DFT results

* intermetallic NiAgAl5 (R3m, #160): DFT (r2SCAN) cell volume V (hexagonal axes) 319.0 Å³, number of formula units Z 3
* WSiC2 (P63mc, #186): PET-OMat-S (machine-learned potential) cell volume V (8 atoms) 93.94 Å³
* Na5LiBi2 (P4/mmm): r2SCAN+rVV10 cell volume V (8 atoms) 209.7 Å³, volume per atom 26.21 Å³
* LuSc3O6 (lutetium scandium oxide) (R3, #146): DFT (r2SCAN) cell volume V (hexagonal axes, 30 atoms) 363.3 Å³, volume per atom 12.11 Å³